First-principles data

| formula | symmetry | system | method | result |
|---|---|---|---|---|
| triclinic Ag2Mo2O7 | - | neutral Ag monovacancy, 2i, frac. coords. 0.21 0.21 0.23, μ_Ag at the Ag-rich limit | r²SCAN | formation energy without structural relaxation 1.45 eV |
| SeBr3Cl | Pmn21 | - | r2SCAN+rVV10 | hole effective mass along the a axis 0.56 m0; hole eff. mass (c direction) 1.6 m0; hole effective mass along [010] 6.8 m0 |
| TiSi3C4 | Amm2 | under biaxial strain of +2% in the (001) plane | GGA-PBEsol | lowest q = 0 optical phonon frequency ν_opt (minus sign if imaginary) 194.5 cm-1; mean κ_lat (T = 300 K) 113.2 W/m-K; average lattice thermal conductivity of the isotopically pure crystal at 300 K 124.4 W/m-K |
| BaAl2Si2 | Pnma | conduction electrons | HSE06 + SOC | thermoelectric power (TEP) at 300 K with doping of 1e+18 per cubic centimetre 8 μV K⁻¹; thermoelectric power (TEP) at 300 K with doping of 1e+19 per cubic centimetre 4 μV K⁻¹; thermoelectric power (TEP) at 300 K with doping of 1e+20 per cubic centimetre -32 μV K⁻¹; thermoelectric power (TEP) at 300 K with doping of 1e+21 per cubic centimetre -14 μV K⁻¹ |